Calculated properties

Calculations on a freestanding sheet of MoSSe3W in P2/m (N = 2 layers) with r2SCAN+D3(BJ) yield a surface ionization potential (IP) of 5.54 eV. Calculations on a (001) slab of Na6(PO4)2·H2O in C2/c (O-terminated, with Na beneath) with DFT (r2SCAN) yield a filled surface-state position with respect to the VB maximum of 0.33 eV, a lowest empty surface level below the bottom of the conduction band of 0.43 eV and an isotropic part of the surface stress tensor (positive for tension) of 0.8 N/m. Calculations on PtZnBi in F-43m with DFT (r2SCAN) yield a volume-normalised absorption cross-section of a small spherical particle in water over 400–700 nm of 13 μm²/μm³ and a volume-normalised absorption cross-section of a small spherical particle in water over 700–1350 nm of 7.7 μm²/μm³. With r2SCAN+U, we obtain for F16Mn7 in R-3 a distance to the convex hull of 30 meV/atom and a ρ_calc of 3.64 g/cm^3. With r2SCAN+rVV10 shifted to the HSE06 gap, we obtain for AsAuSe in P21/c a computed onset–gap separation (E_onset − E_gap) of 0.32 eV, a direct-transition absorption onset at α = 10 × 10⁴ cm⁻¹ of 1.54 eV, an α_direct at λ = 589 nm of 42 per μm and an ideal PCE at 0.5 μm absorber thickness (direct transitions only) of 22.1 %. With DFT (r2SCAN), we obtain for Mn4NiRhAlGe in Pmm2 a site magnetic moment (max.) of 3.68 μB, a J_s of 0.01 T, an abs(P(E_F)) of 12 % and an energy by which FM order is favored over the best competing order of -178 meV per magnetic atom. Calculations on LiMgB4 in P6/mmm (spin-orbit: if heavy) with r2SCAN with the coupling to phonons yield a Sommerfeld constant from r2SCAN with any spin-orbit coupling correction included of 5.22 mJ/(mol K²). Calculations on B3Cd4LuO10 in Cm (geometry optimized with r2SCAN) with G0W0 from PBE yield a computed VBM–CBM gap of 3.91 eV. Calculations on Au4CaGa2 in I4/mmm with DFT (r2SCAN) yield an electric field gradient (EFG) V_zz at calcium nuclei of 0.78 ×10²¹ V/m², a η_Q(Ca) of 0.00, a magnitude of C_Q(Ca) of 0.772 MHz, a max. NQR freq. (Ca) of 0.165 MHz and an electric field gradient (EFG) V_zz at gallium nuclei of -0.76 ×10²¹ V/m². Calculations on a (0001) slab of 2H-MoSe2 in P63/mmc with r2SCAN+D4 yield a surface formation energy of 0.17 J m-2. With r2SCAN+rVV10, we obtain for C8H13NO6 in P21 a computed VBM–CBM gap of 2.98 eV. Calculations on Mn4O9Ta2 in P-3c1 with r2SCAN with independent particles and HSE06's gap yield an Abbe number V_d of 24.7, a polarization anisotropy of the absorption onset of 0.14 eV, an independent-particle electronic dielectric constant of 4.45, a photovoltaic efficiency limit for an absorber thickness of 30 nm of 0.0 % and an absorption coefficient at 589 nm of 0.00 per μm. With DFT (r2SCAN), we obtain for Sc2CoZnC in P4/mmm a magnitude of C_Q(Co) of 71.2 MHz, a max. NQR freq. (Co) of 15.3 MHz, an electric field gradient (EFG) V_zz at zinc nuclei of -2.49 ×10²¹ V/m², a η_Q(Zn) of 0.00, a magnitude of C_Q(Zn) of 7.33 MHz and a max. NQR freq. (Zn) of 2.20 MHz. Calculations on Cu3NaS4Ti in P-43m with hybrid DFT (HSE06) yield a computed minimum direct band gap of 3.14 eV and a computed E_gap with SO coupling of 2.69 eV. With DFT (r2SCAN), we obtain for In2LaRh3 in P6/mmm a 5d-projected local density of states at the Fermi level per eV per lanthanum atom of 0.30, a 4f-projected local density of states at the Fermi level per eV per lanthanum atom of 0.040, a 4d-projected local density of states at the Fermi level per eV per rhodium atom of 0.56, a 5s-projected local density of states at the Fermi level per eV per indium atom of 0.036 and a 5p-projected local density of states at the Fermi level per eV per indium atom of 0.53. Calculations on GeNi2Pt in Cmcm with DFT (r2SCAN) yield a ρλ along the worst axis of 11.9 ×10⁻¹⁶ Ω m². Calculations on Au6NiZn in P4/mmm with DFT (r2SCAN) yield a nickel site moment of 0.10 μB. With DFT (r2SCAN), we obtain for Pt3Si in P4/mbm a ρλ along the worst axis of 52.6 ×10⁻¹⁶ Ω m². Calculations on IrMnRh2 in P4/mmm with r2SCAN+SOC yield a local orbital moment on Mn for spin quantisation along the c axis of 0.049 μB, a local orbital moment on Ir for spin quantisation along the c axis of -0.062 μB and a m_L(Ir) with spins along the a direction of -0.019 μB. Calculations on a neutral Pd-on-Al antisite in Pd5Al2 in P-1 (28-atom cell, Al-rich) with MACE-MPA-0 (machine-learned potential) yield a formation energy of 3.10 eV. Calculations on AlCuY4Zn2 in R-3m with DFT (r2SCAN) yield a modulus of rigidity (G) of 36.6 GPa, a Young's modulus of 92.8 GPa, a Poisson's ratio ν of 0.27, a ρ_calc of 5.34 g/cm^3, a bulk modulus of elasticity of 66.9 GPa and a universal anisotropy index A^U of 0.64. Calculations on Ag3BiMg4 in R-3m with DFT (r2SCAN) yield a N(E_F) with SOC of 0.28 per eV per atom. Calculations on an Al self-interstitial in Al3GaO6 in P-1 (in the growth regime where the defect forms most readily) with r2SCAN with HSE06 band edges (remark: further charges may be stable) yield a formation energy E_f of the defect with charge +3 for a Fermi level at the top of the valence band of -4.76 eV, a formation energy E_f of the defect with charge +2 for a Fermi level at the top of the valence band of -0.71 eV and a formation energy E_f of the defect with charge +1 for a Fermi level at the top of the valence band of 3.10 eV. Calculations on F3NO4Sn3 in R3 (at 2.5 GPa) with hybrid DFT (HSE06) (remark: doubtful: two programs disagree under PBEsol) yield a unit-cell parameter a of 10.99 Å, a c-axis lattice parameter of 5.114 Å and a volumetric strain of -13.92 %.